Calculated properties

r²SCAN+rVV10 gives tetragonal magnesium mercury selenide MgHg₃Se₄ (No. 121) a lattice vibrational free energy at 50 K of 20 meV/atom, a lattice vibrational free energy at 100 K of 11 meV/atom, a lattice vibrational free energy at 200 K of -21 meV/atom, a lattice vibrational free energy at 298 K of -64 meV/atom, a lattice vibrational free energy at 600 K of -239 meV/atom and a lattice vibrational free energy at 1000 K of -531 meV/atom.
r²SCAN+rVV10 predicts that orthorhombic barium calcium zinc phosphide BaCaZnP₂ (No. 36) has a lattice vibrational free energy at 50 K of 31 meV/atom, a lattice vibrational free energy at 100 K of 27 meV/atom, a lattice vibrational free energy at 200 K of 8 meV/atom, a lattice vibrational free energy at 298 K of -23 meV/atom, a lattice vibrational free energy at 600 K of -158 meV/atom and a lattice vibrational free energy at 1000 K of -397 meV/atom.
r²SCAN+rVV10 gives orthorhombic strontium calcium sulfide Sr₂CaS₃ (No. 71) a lattice vibrational free energy at 50 K of 32 meV/atom, a lattice vibrational free energy at 100 K of 29 meV/atom, a lattice vibrational free energy at 200 K of 12 meV/atom, a lattice vibrational free energy at 298 K of -16 meV/atom, a lattice vibrational free energy at 600 K of -144 meV/atom and a lattice vibrational free energy at 1000 K of -374 meV/atom.
r²SCAN predicts that RbSeF5 (Pnma) has a lattice vibrational free energy at 50 K of 45 meV/atom, a lattice vibrational free energy at 100 K of 41 meV/atom, a lattice vibrational free energy at 200 K of 22 meV/atom, a lattice vibrational free energy at 298 K of -6 meV/atom, a lattice vibrational free energy at 600 K of -130 meV/atom and a lattice vibrational free energy at 1000 K of -353 meV/atom.
r²SCAN predicts that orthorhombic scandium cobalt silicide ScCoSi (No. 62) has a lattice vibrational free energy at 50 K of 47 meV/atom, a lattice vibrational free energy at 100 K of 45 meV/atom, a lattice vibrational free energy at 200 K of 35 meV/atom, a lattice vibrational free energy at 298 K of 15 meV/atom, a lattice vibrational free energy at 600 K of -87 meV/atom and a lattice vibrational free energy at 1000 K of -279 meV/atom.
r²SCAN+U predicts that rhombohedral NiMn₂Ti₃(PO₄)₆ (No. 146) has a lattice vibrational free energy at 50 K of 91 meV/atom, a lattice vibrational free energy at 100 K of 89 meV/atom, a lattice vibrational free energy at 200 K of 82 meV/atom, a lattice vibrational free energy at 298 K of 68 meV/atom, a lattice vibrational free energy at 600 K of -5 meV/atom and a lattice vibrational free energy at 1000 K of -153 meV/atom.
r²SCAN+rVV10 gives MgCdTe2 (Pm) a lattice vibrational free energy at 50 K of 22 meV/atom, a lattice vibrational free energy at 100 K of 15 meV/atom, a lattice vibrational free energy at 200 K of -13 meV/atom, a lattice vibrational free energy at 298 K of -53 meV/atom, a lattice vibrational free energy at 600 K of -217 meV/atom and a lattice vibrational free energy at 1000 K of -495 meV/atom.
r²SCAN predicts that monoclinic lutetium bismuth oxide Lu₃BiO₃ (No. 12) has a lattice vibrational free energy at 50 K of 42 meV/atom, a lattice vibrational free energy at 100 K of 38 meV/atom, a lattice vibrational free energy at 200 K of 19 meV/atom, a lattice vibrational free energy at 298 K of -8 meV/atom, a lattice vibrational free energy at 600 K of -134 meV/atom and a lattice vibrational free energy at 1000 K of -359 meV/atom.
r²SCAN predicts that delafossite AgInO₂ has a lattice vibrational free energy at 50 K of 53 meV/atom, a lattice vibrational free energy at 100 K of 50 meV/atom, a lattice vibrational free energy at 200 K of 35 meV/atom, a lattice vibrational free energy at 298 K of 12 meV/atom, a lattice vibrational free energy at 600 K of -97 meV/atom and a lattice vibrational free energy at 1000 K of -298 meV/atom.
r²SCAN gives cubic zinc aluminum chromium sulfide ZnAlCr₄S₈ (No. 216) a lattice vibrational free energy at 50 K of 46 meV/atom, a lattice vibrational free energy at 100 K of 45 meV/atom, a lattice vibrational free energy at 200 K of 33 meV/atom, a lattice vibrational free energy at 298 K of 13 meV/atom, a lattice vibrational free energy at 600 K of -90 meV/atom and a lattice vibrational free energy at 1000 K of -286 meV/atom.
r²SCAN gives Cr2TiS4 (C2/m) a lattice vibrational free energy at 50 K of 45 meV/atom, a lattice vibrational free energy at 100 K of 43 meV/atom, a lattice vibrational free energy at 200 K of 32 meV/atom, a lattice vibrational free energy at 298 K of 12 meV/atom, a lattice vibrational free energy at 600 K of -92 meV/atom and a lattice vibrational free energy at 1000 K of -288 meV/atom.
r²SCAN predicts that Na2MoO4 (Fd-3m) has a lattice vibrational free energy at 50 K of 64 meV/atom, a lattice vibrational free energy at 100 K of 63 meV/atom, a lattice vibrational free energy at 200 K of 52 meV/atom, a lattice vibrational free energy at 298 K of 33 meV/atom, a lattice vibrational free energy at 600 K of -61 meV/atom and a lattice vibrational free energy at 1000 K of -241 meV/atom.
r²SCAN+rVV10 gives monoclinic Ge₂Se₃S (No. 8) a lattice vibrational free energy at 50 K of 31 meV/atom, a lattice vibrational free energy at 100 K of 26 meV/atom, a lattice vibrational free energy at 200 K of 3 meV/atom, a lattice vibrational free energy at 298 K of -31 meV/atom, a lattice vibrational free energy at 600 K of -176 meV/atom and a lattice vibrational free energy at 1000 K of -426 meV/atom.
r²SCAN gives rhombohedral SrZn(SO₄)₂ (No. 148) a lattice vibrational free energy at 50 K of 89 meV/atom, a lattice vibrational free energy at 100 K of 87 meV/atom, a lattice vibrational free energy at 200 K of 77 meV/atom, a lattice vibrational free energy at 298 K of 61 meV/atom, a lattice vibrational free energy at 600 K of -21 meV/atom and a lattice vibrational free energy at 1000 K of -181 meV/atom.
r²SCAN+rVV10 gives trigonal Gd₂TeS₂ (No. 164) a lattice vibrational free energy at 50 K of 28 meV/atom, a lattice vibrational free energy at 100 K of 23 meV/atom, a lattice vibrational free energy at 200 K of 1 meV/atom, a lattice vibrational free energy at 298 K of -33 meV/atom, a lattice vibrational free energy at 600 K of -178 meV/atom and a lattice vibrational free energy at 1000 K of -430 meV/atom.
r²SCAN+rVV10 gives BaAgTeF (P4/nmm) a lattice vibrational free energy at 50 K of 21 meV/atom, a lattice vibrational free energy at 100 K of 13 meV/atom, a lattice vibrational free energy at 200 K of -15 meV/atom, a lattice vibrational free energy at 298 K of -55 meV/atom, a lattice vibrational free energy at 600 K of -221 meV/atom and a lattice vibrational free energy at 1000 K of -501 meV/atom.